Computed values

Formula  Space group  Theory  Remark  Result
Al3SbP2  Cmc21  r2SCAN+rVV10  -  total magnetic moment per formula unit 0.00 μB
tetragonal Sr8AlRh3O16  I-42m, #121  DFT-r2SCAN  -  magnetic moment per formula unit 0.00 μB
Na2MoOBr5  I4mm  mBEEF  not the ground state; doubtful: it relaxed to a cell whose proportions differ from the given one's by over 8%  total magnetic moment per formula unit 1.00 μB
orthorhombic HfCuSi  Pnma, #62  DFT-r2SCAN  -  total magnetic moment 0.00 μB per formula unit
monoclinic Sc5Zr4N10  C2/m, #12  r2SCAN+rVV10  -  net moment m per formula unit 0.00 μ_B
CrB-type ZrPd  -  DFT-r2SCAN  -  total magnetic moment per formula unit 0.00 μB
trigonal Fe2Co2PtNi  P-3m1, #164  r2SCAN+rVV10  another spin order may be lower  magnetic moment 10.84 μB/formula unit
tetragonal SrRhSi  P4/nmm, #129  r2SCAN+rVV10  -  magnetic moment 0.00 μB per formula unit